Computed values

AgTaO3 (space group Pm-3m)
functional: GW (G0W0@PBE)
computed bandgap energy: 2.7 eV

tetragonal aluminium arsenate (space group I4<sub>1</sub>md)
functional: r2SCAN
electronic part of the relative permittivity at the r²SCAN level: 3.88

Cs2Ca3Ge8 (space group R-3)
functional: r2SCAN
magnetization M: 0.0 μ_B/atom

trigonal In<sub>3</sub>I<sub>2</sub>Br (space group P-3m1)
functional: DD-r2SCANH with spin-orbit coupling
DD-r²SCANH E<sub>g</sub>(min. direct) − E<sub>g</sub>(fundamental): 0.04 eV

tetragonal LiAlGe (space group P4/nmm)
functional: PET-OMat-S (machine-learned potential)
single-crystal elastic constant C44: 18.15 GPa
Hill-averaged Poisson ratio: 0.285
aggregate compressional wave velocity V<sub>P</sub>: 4.543 km s⁻¹
v<sub>t</sub> (polycrystal): 2.491 km s⁻¹
elastic-constant Debye temperature T<sub>D</sub>: 313.2 K

rhombohedral CsRb<sub>2</sub>Au<sub>3</sub>P<sub>2</sub> (space group R-3m)
functional: r2SCAN+rVV10
volumetric mass density: 6.88 g cm⁻³
energy relative to competing phases: -14 meV/atom
cohesive energy (E<sub>coh</sub>): 3.20 eV per atom

triclinic Cr<sub>3</sub>V<sub>2</sub>O<sub>10</sub> (space group P1)
functional: r2SCAN+U
largest site-resolved magnetic moment: 2.24 Bohr magnetons
magnetic polarization J: 0.63 T
E(lowest non-FM order) − E(FM): 2.8 meV per magnetic atom

monoclinic Li<sub>3</sub>V<sub>2</sub>OF<sub>7</sub> (space group Cm)
functional: r2SCAN+U
largest site-resolved magnetic moment: 1.50 Bohr magnetons
magnetic polarization J: 0.00 T
E(lowest non-FM order) − E(FM): -1 meV per magnetic atom

rhombohedral LaYAl<sub>2</sub>O<sub>6</sub> (space group R32), -2.4% biaxial strain in the (0001) plane
functional: PBEsol
remark: doubtful
hole effective mass (harmonic mean over directions): 1.596 m_0

hexagonal gallium(III) nitride
functional: PBE0
computed bandgap energy: 3.9 eV
lab value: band gap 3.4 eV (hexagonal)

MnP-type platinum silicide
functional: r2SCAN, harmonic
lowest optical phonon frequency ω<sub>opt</sub>(Γ) in r2SCAN (< 0 if imaginary): -28 cm⁻¹
maximum Γ-point phonon frequency ω<sub>max</sub> (r²SCAN, no non-analytic term correction): 411 cm⁻¹
minimum r2SCAN phonon frequency at cell-doubling zone-boundary points (negative if imaginary): 27 cm⁻¹
largest imaginary phonon frequency (r2SCAN, given as negative, 0 if none): -28 cm⁻¹
highest frequency in the r²SCAN phonon dispersion: 420 cm⁻¹

Ba3PCl3 (space group Pm-3m)
functional: HSE06
computed bandgap energy: 1.6 eV

tetragonal Sb<sub>2</sub>AlNAs<sub>2</sub> (space group I-4m2)
functional: r2SCAN
formation enthalpy: 0.3 eV per atom

hexagonal lithium fluoride (space group P6<sub>3</sub>/mmc)
functional: r2SCAN
computed direct gap E<sub>g</sub>^dir: 8.53 eV
lab value: LiF (NaCl structure, Fm-3m): band gap 13.6 eV

tetragonal KCr<sub>2</sub>F<sub>6</sub> (space group P4/mmm)
functional: r2SCAN
volumetric mass density: 3.39 g cm⁻³
cohesive energy (E<sub>coh</sub>): 4.45 eV per atom
N(E<sub>F</sub>): 0.237 per eV per atom

cubic arsenic pentachloride (space group P-43m)
functional: r2SCAN+D4
volumetric mass density: 2.21 g cm⁻³
energy relative to competing phases: 55 meV/atom

Cd2ScAsO6 (space group R-3)
functional: HSE06
formation enthalpy: -1.8 eV per atom

Na2RuTaO6 (space group P21/c)
functional: r2SCAN
volumetric mass density: 6.29 g cm⁻³
energy relative to competing phases: 14 meV/atom
cohesive energy (E<sub>coh</sub>): 5.48 eV per atom

orthorhombic MnCuAsS (space group Cmcm)
functional: r2SCAN
formation enthalpy: -0.4 eV per atom

orthorhombic Mg<sub>3</sub>V<sub>4</sub>O<sub>11</sub> (space group Fmm2)
functional: the learned potential PET-OMATPES, at its own relaxed structure and not DFT's
volume V after geometry optimisation with a machine-learned force field: 13.17 Å³/atom
MLFF-predicted E<sub>form</sub> after MLFF relaxation: -2.685 eV per atom
ML-potential decomposition energy (negative if stable, all structures relaxed with the same potential): 64 meV/atom

orthorhombic CaNi<sub>2</sub>Ga<sub>3</sub> (space group Cmcm)
functional: r2SCAN
volumetric mass density: 6.28 g cm⁻³
energy relative to competing phases: -24 meV/atom
cohesive energy (E<sub>coh</sub>): 3.83 eV per atom
N(E<sub>F</sub>): 0.48 per eV per atom

cubic NaPd (space group Pm-3m)
functional: r2SCAN
volumetric mass density: 6.07 g cm⁻³
energy relative to competing phases: 194 meV/atom
cohesive energy (E<sub>coh</sub>): 2.53 eV per atom
N(E<sub>F</sub>): 0.23 per eV per atom

cubic ZnIn2S4 (space group Fd-3m)
functional: HSE06 with spin-orbit coupling
ΔE<sub>g</sub> (smallest vertical gap minus band gap, HSE06 with SOC): 0.10 eV
spin–orbit lowering of the HSE06 gap E<sub>g</sub>: 0.00 eV

Li5YO4 (space group Pmmn)
functional: r2SCAN
magnetization M: 0.0 μ_B/atom